formula; symmetry; case; functional; remark; result; observed
tetragonal P5 Ti4; #87; -; r2SCAN; -; "calculated density 3.815 g/cm3; mean nearest-neighbour (NN) spacing 2.461 angstrom; lattice parameter a 7.797 angstrom; unit-cell edge length c 4.959 angstrom; d_avg (P site to first-shell neighbours) 2.481 angstrom"; -
tetragonal Ba1 In1 Pd1 Rh1 Sn1; #129; -; r2SCAN; -; "calculated density 7.99 g/cm3; energy above the convex hull of competing phases 69 meV atom⁻¹; atomisation energy per atom 4.07 eV per atom; DOS at E_F 0.62 per eV per atom"; -
tetragonal Au3 Cu4 Zn1; #123; -; r2SCAN; -; "calculated density 13.43 g/cm3; atomisation energy per atom 3.49 eV per atom; DOS at E_F 0.291 per eV per atom"; -
Sm2PdGeRu2O12; P312; -; r2SCAN+rVV10; -; "calculated density 6.48 g/cm3; energy above the convex hull of competing phases 13 meV atom⁻¹"; -
monoclinic Al3 Ga1 N4; #6; -; r2SCAN; -; "calculated density 4.03 g/cm3; energy above the convex hull of competing phases 4 meV atom⁻¹; atomisation energy per atom 5.48 eV per atom"; -
Na2MgPb; P63/mmc; -; r2SCAN; -; "calculated density 4.08 g/cm3; energy above the convex hull of competing phases -34 meV atom⁻¹; atomisation energy per atom 1.93 eV per atom; DOS at E_F 0.02 per eV per atom"; -
monoclinic Pd5 Tc1; #12; -; r2SCAN; -; "calculated density 11.72 g/cm3; energy above the convex hull of competing phases 75 meV atom⁻¹; atomisation energy per atom 4.42 eV per atom; DOS at E_F 0.90 per eV per atom"; -
MgRh2IrGaGe; Pnma; -; r2SCAN; -; "calculated density 11.24 g/cm3; energy above the convex hull of competing phases 47 meV atom⁻¹; atomisation energy per atom 4.99 eV per atom; DOS at E_F 0.35 per eV per atom"; -
a-(SiO2)0.742(Al2O3)0.079(TiO2)0.135(B2O3)0.045; -; -; r2SCAN+rVV10; a learned potential made the glass; "mass density (ρ) 2.480 g/cm3; E 69.767 GPa; average cation coordination 4.014; mean bond length 1.655 angstrom; formation energy -2.971 eV per atom"; -
LiHf2N3; P-3m1; -; r2SCAN; -; "calculated density 9.816 g/cm3; mean nearest-neighbour (NN) spacing 2.177 angstrom; lattice parameter a 3.206 angstrom; unit-cell edge length c 7.713 angstrom; ⟨d_NN⟩ (Li site, 6-fold coordination) 2.358 angstrom"; -
tetragonal Hg11 Te13; #111; spin polarization neglected; r2SCAN+rVV10; -; "calculated density 7.49 g/cm3; atomisation energy per atom 1.75 eV per atom; DOS at E_F 0.375 per eV per atom"; -
orthorhombic Nb1 Ti5; #38; -; r2SCAN; -; calculated density 5.24 g/cm3; -
monoclinic Cd2 S1 Se1; #12; -; r2SCAN; -; "calculated density 6.442 g/cm3; mean nearest-neighbour (NN) spacing 2.727 angstrom; lattice parameter a 13.06 angstrom; cell parameter along the b axis 3.940 angstrom; unit-cell edge length c 6.834 angstrom; β angle of the conventional unit cell 100.1 deg"; -
monoclinic Ag1 Ca1 Cl4 Cu1; #14; -; r2SCAN; -; "calculated density 3.43 g/cm3; energy above the convex hull of competing phases 46 meV atom⁻¹; atomisation energy per atom 3.49 eV per atom"; -
Cr4Fe5; I4/mmm; -; r2SCAN; -; calculated density 7.85 g/cm3; -
rock-salt cadmium(II) telluride; #225; uniaxially strained by +0.8% along [001]; r2SCAN; -; "calculated density 7.051 g/cm3; mean nearest-neighbour (NN) spacing 3.036 angstrom; shortest Te–X distance (X in the first shell) 3.036 angstrom; distance from tellurium to the furthest atom in its first coordination sphere 3.067 angstrom; average transverse strain -0.207 %"; unstrained CdTe (cubic, F-43m): density = 5.86 g/cm³
α-scandium oxide hydroxide; -; -; r2SCAN; -; "calculated density 3.27 g/cm3; energy above the convex hull of competing phases -7 meV atom⁻¹; atomisation energy per atom 5.83 eV per atom"; ScO(OH) (orthorhombic, Cmcm): density = 3020 kg/m³
CaTaN2; R-3m; -; r2SCAN; -; "calculated density 8.61 g/cm3; energy above the convex hull of competing phases 16 meV atom⁻¹; atomisation energy per atom 6.34 eV per atom; DOS at E_F 0.31 per eV per atom"; -
orthorhombic B4 Hf1 Pb1 Ta2 W1; #71; -; r2SCAN; -; "calculated density 13.41 g/cm3; energy above the convex hull of competing phases 136 meV atom⁻¹; atomisation energy per atom 7.05 eV per atom; DOS at E_F 0.25 per eV per atom"; -
Ba3CoNb2O9; P-3m1; -; r2SCAN; -; "calculated density 6.48 g/cm3; energy above the convex hull of competing phases -22 meV atom⁻¹; atomisation energy per atom 6.22 eV per atom"; -
monoclinic Y2MoO6; -; -; r2SCAN; -; "calculated density 5.35 g/cm3; energy above the convex hull of competing phases -42 meV atom⁻¹; atomisation energy per atom 6.64 eV per atom"; -
triclinic Ca2 Fe3 O8; #2; -; r2SCAN+U; -; calculated density 4.05 g/cm3; -
monoclinic Al1 O6 Ti3; #14; -; r2SCAN; -; "calculated density 4.48 g/cm3; energy above the convex hull of competing phases 27 meV atom⁻¹; atomisation energy per atom 6.64 eV per atom; DOS at E_F 0.17 per eV per atom"; -
hexagonal B4 Cr1 Mo1; #191; -; PBEsol; -; "calculated density 6.576 g/cm3; mean nearest-neighbour (NN) spacing 1.925 angstrom; lattice parameter a 2.996 angstrom; unit-cell edge length c 12.42 angstrom; ⟨d_NN⟩ (Mo site, 12-fold coordination) 2.387 angstrom"; -
amorphous Sb17Te47Se36; -; -; r2SCAN+rVV10; a learned potential made the glass; mass density (ρ) 5.46 g/cm3; -
tetragonal As4 Be1 Mg1 Sn2; #82; -; r2SCAN; -; "calculated density 4.77 g/cm3; energy above the convex hull of competing phases 22 meV atom⁻¹; atomisation energy per atom 3.23 eV per atom"; -
hexagonal Al2 Co1 Hf6; #189; -; r2SCAN; -; "calculated density 11.27 g/cm3; energy above the convex hull of competing phases -9 meV atom⁻¹; atomisation energy per atom 5.90 eV per atom; DOS at E_F 1.02 per eV per atom"; -
a-Si0.6Ba0.29Zr0.11O1.265N0.297; -; -; r2SCAN+rVV10; a learned potential made the glass; "mass density (ρ) 3.896 g/cm3; E 74.212 GPa; average cation coordination 5.278; mean bond length 2.223 angstrom; formation energy -2.808 eV per atom"; -
Nb2Se3; P6322; -; r2SCAN; -; "calculated density 6.65 g/cm3; energy above the convex hull of competing phases 5 meV atom⁻¹; atomisation energy per atom 5.12 eV per atom"; Nb2Se3 (Mo2S3 type, P21/m): density = 7.012 g/cm³ (X-ray density, X-ray diffraction)
tetragonal H8 I10 In8 N1 P1; #81; -; r2SCAN+rVV10; -; "calculated density 4.88 g/cm3; atomisation energy per atom 2.63 eV per atom"; -
rhombohedral Mg1 O2 V1; #166; -; r2SCAN+U; -; "calculated density 4.61 g/cm3; energy above the convex hull of competing phases -1 meV atom⁻¹"; -
tetragonal Ge1 O6 Si1 Sr2; #123; 1/1 superlattice; r2SCAN; -; "calculated density 5.926 g/cm3; mean nearest-neighbour (NN) spacing 1.995 angstrom; lattice parameter a 5.274 angstrom; unit-cell edge length c 3.747 angstrom; average nearest-neighbor distance around Si (CN = 6) 1.831 angstrom; average nearest-neighbor distance around Ge (CN = 6) 1.904 angstrom"; -